Computed values

When the La-Ni-Ga compound LaNi₂Ga in R-3m, #166 is calculated with r2SCAN, the spectral width of the hyperbolic regime is 0.00 eV and the mean imaginary part of the interband dielectric function from 800 to 2500 nm is 25.
We ran r2SCAN on the Sr-Ag-Al compound Sr₃Ag₂Al₄ in C2/m, #12 and found that its spectral width of the hyperbolic regime is 0.00 eV and its mean imaginary part of the interband dielectric function from 800 to 2500 nm is 34.
We ran r2SCAN on the Y-Mg-Pd compound YMg₂Pd₂ in I4/mmm, #139 and found that its spectral width of the hyperbolic regime is 0.00 eV and its mean imaginary part of the interband dielectric function from 800 to 2500 nm is 40.
We ran r²SCAN+rVV10 on La₆CP₂Se₃ in C2/m, #12 and found that its spectral width of the hyperbolic regime is 0.00 eV and its mean imaginary part of the interband dielectric function from 800 to 2500 nm is 2.6.
When the Ta-Au-Zn compound TaAuZn₂ in P4/mmm, #123 is calculated with r2SCAN, the spectral width of the hyperbolic regime is 0.00 eV and the mean imaginary part of the interband dielectric function from 800 to 2500 nm is 34.
We ran r2SCAN on Y2NiPt3Ga2 in P3m1 and found that its spectral width of the hyperbolic regime is 0.00 eV and its mean imaginary part of the interband dielectric function from 800 to 2500 nm is 36.
We ran r²SCAN+U on NiAsO₂ in R-3m, #166 and found that its spectral width of the hyperbolic regime is 0.02 eV and its mean imaginary part of the interband dielectric function from 800 to 2500 nm is 14.
We ran r2SCAN on rhodium copper antimonide (Rh₃Cu₂Sb) in P-3m1, #164 and found that its spectral width of the hyperbolic regime is 0.00 eV and its mean imaginary part of the interband dielectric function from 800 to 2500 nm is 31.
We ran r2SCAN on Mg6Ir in Cmcm and found that its spectral width of the hyperbolic regime is 0.00 eV and its mean imaginary part of the interband dielectric function from 800 to 2500 nm is 45.
We ran r2SCAN on the Gd-Mg compound Gd₅Mg₃ in P4/mmm, #123 and found that its spectral width of the hyperbolic regime is 0.00 eV and its mean imaginary part of the interband dielectric function from 800 to 2500 nm is 28.
We ran r²SCAN+rVV10 on barium bismuth arsenide (Ba₄Bi₅As₂) in P2/m, #10 and found that its spectral width of the hyperbolic regime is 0.27 eV and its mean imaginary part of the interband dielectric function from 800 to 2500 nm is 25.
We ran r2SCAN on the Ca-Mg-Ga compound Ca₂Mg₃Ga₂ in C2/m, #12 and found that its spectral width of the hyperbolic regime is 0.00 eV and its mean imaginary part of the interband dielectric function from 800 to 2500 nm is 41.
When platinum cadmium germanide (Pt₅CdGe) in P4/mmm, #123 is calculated with r2SCAN, the spectral width of the hyperbolic regime is 0.00 eV and the mean imaginary part of the interband dielectric function from 800 to 2500 nm is 39.
When niobium iridium sulfide (Nb₂IrS₆) in C2/m, #12 is calculated with r²SCAN+rVV10, the spectral width of the hyperbolic regime is 0.48 eV and the mean imaginary part of the interband dielectric function from 800 to 2500 nm is 2.7.
When BaPt2Zn2 in I4/mmm is calculated with r2SCAN, the spectral width of the hyperbolic regime is 0.00 eV and the mean imaginary part of the interband dielectric function from 800 to 2500 nm is 26.
When SrCaFeO4 in I4mm is calculated with r²SCAN+U, the spectral width of the hyperbolic regime is 0.95 eV and the mean imaginary part of the interband dielectric function from 800 to 2500 nm is 1.8.
When strontium protactinium zirconium nitride (Sr₃Pa₂ZrN₆) in C2/m, #12 is calculated with r2SCAN, the spectral width of the hyperbolic regime is 0.00 eV and the mean imaginary part of the interband dielectric function from 800 to 2500 nm is 6.1.
We ran r2SCAN on the Ca-Pt-In compound Ca₂PtIn₆ in P-3m1, #164 and found that its spectral width of the hyperbolic regime is 0.00 eV and its mean imaginary part of the interband dielectric function from 800 to 2500 nm is 52.
We ran r2SCAN on BaLa8Co4 in I4/m and found that its spectral width of the hyperbolic regime is 0.00 eV and its mean imaginary part of the interband dielectric function from 800 to 2500 nm is 44.
When the Y-Mg compound Y₂Mg in Cmcm, #63 is calculated with r2SCAN, the spectral width of the hyperbolic regime is 0.00 eV and the mean imaginary part of the interband dielectric function from 800 to 2500 nm is 30.
We ran r2SCAN on the Y-Pt-Cu compound Y₃Pt₅Cu₂ in P4/mbm, #127 and found that its spectral width of the hyperbolic regime is 0.00 eV and its mean imaginary part of the interband dielectric function from 800 to 2500 nm is 46.